orthorhombic Pd$_{6}$Sc$_{5}$Ti (space group Immm) | r²SCAN | optical dielectric constant (real part, 633 nm): -5.6 | imaginary part of the dielectric constant at a wavelength of 633 nm: 6.5
cubic Ba$_{3}$Ga$_{4}$Ru$_{4}$ (space group I$\bar{4}$3m) | r²SCAN | optical dielectric constant (real part, 633 nm): -3.3 | imaginary part of the dielectric constant at a wavelength of 633 nm: 12
cubic In$_{3}$Lu (space group Pm$\bar{3}$m) | r²SCAN | optical dielectric constant (real part, 633 nm): -18 | imaginary part of the dielectric constant at a wavelength of 633 nm: 32
tetragonal GePt$_{9}$Ti$_{2}$ (space group P4/mmm) | r²SCAN | optical dielectric constant (real part, 633 nm): 20 | imaginary part of the dielectric constant at a wavelength of 633 nm: 37
tetragonal O$_{6}$ReSr$_{2}$Zn (space group I4/m) | r²SCAN | optical dielectric constant (real part, 633 nm): 5.3 | imaginary part of the dielectric constant at a wavelength of 633 nm: 0.01
rhombohedral AgSeSnTe (space group R$\bar{3}$m) | r2SCAN+rVV10 | optical dielectric constant (real part, 633 nm): 11 | imaginary part of the dielectric constant at a wavelength of 633 nm: 9.0
orthorhombic IrNiRu (space group Imm2) | r²SCAN | optical dielectric constant (real part, 633 nm): -28 | imaginary part of the dielectric constant at a wavelength of 633 nm: 48
Ni6SnSb (space group Pmm2) | r²SCAN | optical dielectric constant (real part, 633 nm): -5.6 | imaginary part of the dielectric constant at a wavelength of 633 nm: 14
Ag2Zn9Al (space group P4/mmm) | r²SCAN | optical dielectric constant (real part, 633 nm): -32 | imaginary part of the dielectric constant at a wavelength of 633 nm: 12
YMg2Pt2 (space group I4/mmm) | r²SCAN | optical dielectric constant (real part, 633 nm): -7.0 | imaginary part of the dielectric constant at a wavelength of 633 nm: 14
cubic Fe$_{4}$HfP$_{12}$ (space group Im$\bar{3}$) | r²SCAN | optical dielectric constant (real part, 633 nm): 18 | imaginary part of the dielectric constant at a wavelength of 633 nm: 16
Ba2NiPtN (space group P4/mmm) | r²SCAN | optical dielectric constant (real part, 633 nm): 5.4 | imaginary part of the dielectric constant at a wavelength of 633 nm: 8.8
orthorhombic Ba$_{2}$BiPd$_{2}$ (space group Immm) | r2SCAN+rVV10 | optical dielectric constant (real part, 633 nm): 6.0 | imaginary part of the dielectric constant at a wavelength of 633 nm: 13
tetragonal Ge$_{2}$SnY$_{4}$ (space group I$\bar{4}$2d) | r²SCAN | optical dielectric constant (real part, 633 nm): 3.9 | imaginary part of the dielectric constant at a wavelength of 633 nm: 17
cubic BiCY$_{3}$ (space group Pm$\bar{3}$m) | r²SCAN | optical dielectric constant (real part, 633 nm): -0.80 | imaginary part of the dielectric constant at a wavelength of 633 nm: 6.8
rhombohedral HgMnTe$_{2}$ (space group R3m) | r2SCAN+rVV10 | optical dielectric constant (real part, 633 nm): -0.28 | imaginary part of the dielectric constant at a wavelength of 633 nm: 13